Computed values

shcherbinaite (vanadium(V) oxide)
functional: r2SCAN+rVV10
compressive thermal stress along a per unit temperature rise in a fixed cell at 300 K: 0.98 MPa/K
thermal pressure slope ∂Pth/∂T along b at 300 K: 1.3 MPa/K
temperature derivative of thermal pressure in the c direction at 300 K: 1.7 MPa/K

Pd4Se (P-421c)
functional: DFT-r2SCAN
compressive thermal stress along a per unit temperature rise in a fixed cell at 300 K: 6.3 MPa/K
thermal pressure slope ∂Pth/∂T along b at 300 K: 6.3 MPa/K
temperature derivative of thermal pressure in the c direction at 300 K: 6.4 MPa/K